According to r2SCAN+rVV10, LaTeCl (P4/nmm) has an elastic stiffness constant C11 of 95.5 GPa, an elastic stiffness constant C12 of 48.8 GPa, an elastic stiffness constant C13 of 41.2 GPa, an elastic stiffness constant C33 of 109 GPa, an elastic stiffness constant C44 of 28.9 GPa and an elastic stiffness constant C66 of 45.2 GPa. According to r²SCAN, Hf₄CoP (P4/mcc, #124) has an elastic stiffness constant C11 of 222 GPa, an elastic stiffness constant C12 of 143 GPa, an elastic stiffness constant C13 of 90.5 GPa, an elastic stiffness constant C33 of 220 GPa, an elastic stiffness constant C44 of 64.5 GPa and an elastic stiffness constant C66 of 45.8 GPa.